Simulation summary

MgCd2Zn3Te6 in Pmm2 | PET-OMat-S (machine-learned potential) | volume of the conventional unit cell: 390.5 Å³ | number of formula units Z: 1
Co-Ni-Pt-Pd compound CoNi<sub>2</sub>Pt<sub>2</sub>Pd in I-4m2 | EAM (force field) | unit cell volume (24 atoms): 305.8 Å³ | volume per atom: 12.74 Å³
fluorite CdF<sub>2</sub> | r²SCAN | unit cell volume: 157.8 Å³ | number of formula units Z: 4
gold cobalt oxide (AuCoO<sub>2</sub>) in R-3m | r2SCAN+rVV10 | volume of the unit cell (hexagonal axes, 12 atoms): 130.0 Å³
Hf4PdCu in P4/mmm | vdW-DF-cx | volume of the conventional unit cell: 111.0 Å³ | number of formula units Z: 1
Ti3Fe5RuSi3 in Imm2 | SevenNet-l3i5 (machine-learned potential) | unit cell volume (24 atoms): 285.9 Å³
zinc mercury selenide (Zn<sub>3</sub>HgSe<sub>4</sub>) in P-43m | GGA-PBEsol | cell volume: 191.3 Å³ | number of formula units Z: 1 | volume per atom: 23.92 Å³
strontium lead titanium oxide (SrPbTi<sub>2</sub>O<sub>6</sub>) in P4/mmm | MACE-MPA-0+D3(BJ) (machine-learned potential) | volume of the conventional unit cell (Z = 1): 121.6 Å³
Ca-Pd-Au compound Ca<sub>2</sub>PdAu in Immm | r²SCAN | volume of the unit cell (Z = 2): 180.4 Å³ | volume per atom: 22.55 Å³
mercury oxide (HgO) in R3m | vdW-DF (remark: doubtful: it relaxed to a cell whose proportions differ from the given one's by over 8%) | volume of the conventional unit cell (hexagonal axes, Z = 9): 314.6 Å³
magnesium tantalum nitride (Mg<sub>2</sub>TaN<sub>3</sub>) in C2/c | HSE | unit cell volume: 292.8 Å³ | number of formula units Z: 4
scandium antimonide (ScSb<sub>5</sub>) in P2<sub>1</sub>/m | r²SCAN | unit-cell volume (Z = 2): 351.6 Å³ | volume per atom: 29.30 Å³
beta-PbO in Pbcm | HSE06+D3 | cell volume: 160.6 Å³ | number of formula units Z: 4
LiY2Ag in P4/mmm | HSE | volume of the unit cell: 99.57 Å³ | number of atoms in the cell: 4
cesium calcium bismuth bromide (CsCaBiBr<sub>6</sub>) in P-31c | GGA-PBEsol | cell volume: 752.2 Å³ | number of formula units Z: 2 | volume per atom: 41.79 Å³
Li3Cr2(PO4)2F2 in P-1 | r2SCAN+U | volume of the conventional unit cell (Z = 1): 180.2 Å³
Mg-Au-Ag compound Mg<sub>3</sub>AuAg<sub>2</sub> in P4/mmm | SevenNet-0 (machine-learned potential) | volume of the unit cell: 110.9 Å³ | number of formula units Z: 1
NaAuHfO3 in C2/c | r²SCAN | volume of the conventional unit cell (Z = 8): 694.1 Å³ | volume per atom: 14.46 Å³
NiAs-type MgTe | GGA-PBEsol | volume of the conventional unit cell: 103.1 Å³ | number of formula units Z: 2 | volume per atom: 25.77 Å³
In<sub>4</sub>GaAs<sub>2</sub>Sb<sub>3</sub> in R3m | GGA-PBE | unit cell volume (hexagonal axes): 977.9 Å³ | number of formula units Z: 3 | volume per atom: 32.60 Å³
Ba<sub>2</sub>Pd<sub>2</sub>SiGe<sub>5</sub> in Amm2 | HSE | unit-cell volume: 425.6 Å³ | number of formula units Z: 2 | volume per atom: 21.28 Å³
barium copper tin germanide (BaCuSn<sub>2</sub>Ge) in I4mm | TM | unit-cell volume (Z = 2): 238.7 Å³
strontium hafnium oxide (SrHfO<sub>3</sub>) in P4/mbm | MACE-MPA-0 (machine-learned potential) | cell volume: 139.6 Å³ | number of atoms in the cell: 10 | volume per atom: 13.96 Å³
hafnium telluride (HfTe) in P4/nmm | r2SCAN+D4 | volume of the conventional unit cell (4 atoms): 100.8 Å³
LiSmSi in P4/nmm | r2SCAN+rVV10 | unit cell volume: 124.4 Å³ | number of formula units Z: 2
BaIrAlO6 in P-31c | r²SCAN | cell volume (18 atoms): 256.4 Å³ | volume per atom: 14.24 Å³
Li4SrP2 in R-3m | r²SCAN | volume of the unit cell (hexagonal axes): 372.0 Å³ | number of formula units Z: 3
Cu10Zn8InSn in I4/mmm | GGA-PBEsol | volume of the conventional unit cell: 529.4 Å³ | number of formula units Z: 2
hafnium gallium germanide (Hf<sub>2</sub>GaGe<sub>3</sub>) in R-3m | optB88-vdW | cell volume (hexagonal axes): 344.7 Å³ | number of atoms in the cell: 18 | volume per atom: 19.15 Å³
Cs2PtBi2 in Cmcm | HSE | unit-cell volume (Z = 4): 851.3 Å³
Al<sub>2</sub>PAs in R3m | PET-OMat-S+D3(BJ) (machine-learned potential) | unit cell volume (hexagonal axes, 12 atoms): 257.6 Å³ | volume per atom: 21.46 Å³
Na6Cr2O8BrCl in P4mm | LDA | unit-cell volume: 272.1 Å³ | number of formula units Z: 1